Simulation summary

formula, space group, case, theory, remark, result, experiment
MgZnSe2, P-4m2, -, DD-r2SCANH, -, calculated minimum vertical band gap 3.427 eV, -
Hg4Cd3Se2Te5, R3m, on the lattice of Hg4Zn3Se2Te5, HSE06, -, calculated minimum vertical band gap 0.180 eV, -
LaPtSbO6, P312, +1.6% biaxial strain in the (0001) plane, HSE12, -, calculated minimum vertical band gap 4.658 eV, -
WMo₂Se₂Te₄, No. 156, -2% equibiaxial strain in (0001), HISS, -, calculated minimum vertical band gap 1.144 eV, -
Ga₃BN₂P₂, No. 115, -, r2SCANh, -, calculated minimum vertical band gap 1.067 eV, -
stannite Ag₂CdSnSe₄, -, +1.5% equibiaxial strain in (110), HSE06, -, calculated minimum vertical band gap 0.718 eV; strain energy E_s 2.746 meV per atom; avg. in-plane stress (+ = tension) 1.106 GPa, -
TlGeSbBr₆, No. 149, -, DD-r2SCANH, -, calculated minimum vertical band gap 3.322 eV, -
intermetallic Ba₂SnBi₂, No. 36, "(100) face, 7.0 Å thick film", HSE06, -, calculated minimum vertical band gap 0.332 eV, -
scandium orthoarsenate (ScAsO₄), No. 65, -, QSGW, -, calculated minimum vertical band gap 4.072 eV, -
barium molybdenum oxide Ba₃MoO₆, No. 12, -, HSE06, -, calculated minimum vertical band gap 3.760 eV, -
calcium tin oxide (CaSnO₃), No. 148, "+2% biaxial strain parallel to (0001), zero out-of-plane strain", rMGGAC, "doubtful: the run may have ended in a false, metastable or unconverged electronic or spin state", calculated minimum vertical band gap 4.176 eV, -
Ca₄N₂Se, No. 63, -, DD-r2SCANH, -, calculated minimum vertical band gap 2.349 eV, -
BaSr5O6, C2/m, "(010) surface, 5.5 Å film", HSE06, -, calculated minimum vertical band gap 1.873 eV, -
beryllium zinc telluride BeZn₂Te₃, No. 156, -, HSE06, -, calculated minimum vertical band gap 2.690 eV, -
bcc Ar, Im-3m, at 2 GPa, r2SCAN+D3(BJ), -, calculated minimum vertical band gap 9.907 eV, "Ar (solid, Fm-3m) at ambient pressure: band gap = 14.16 eV"
tin silicide SnSi₅, No. 119, +3% strain applied along the [001] axis, HSE06, -, calculated minimum vertical band gap 1.027 eV, -
strontium calcium zirconium oxide SrCaZr₂O₆, No. 44, -, HSE06, -, calculated minimum vertical band gap 5.374 eV, -
RbScGeBr₆, No. 149, -, r2SCAN, -, calculated minimum vertical band gap 3.047 eV, -
ThCl4, I41/a, "(100) surface, 6.4 Å film", HSE06, "doubtful: the cells may differ in a second way, such as a distortion that only some of them made, so their differences needn't come from the stated change", calculated minimum vertical band gap 5.926 eV, -
SrBe2P2, I4/mmm, -, HSE06, -, calculated minimum vertical band gap 1.509 eV, -
barium strontium oxide BaSr₂O₃, No. 71, -, HSE06, -, calculated minimum vertical band gap 3.763 eV, -
magnesium mercury zinc sulfide MgHgZnS₃, No. 44, "(010) face, 8.0 Å thick film", SG4, -, calculated minimum vertical band gap 1.603 eV, -
chromium dinitride (CrN₂), No. 187, -, MS2, -, calculated minimum vertical band gap 0.675 eV, -
scandium indium nitride ScIn₅N₆, No. 115, -, TASK, -, calculated minimum vertical band gap 0.947 eV, -